{"formula": "Mn5Fe4Rh", "sg": "P4/mmm", "xc": "WC", "remark": "another spin order may be lower", "magnetic moment [μB per formula unit]": 15.98}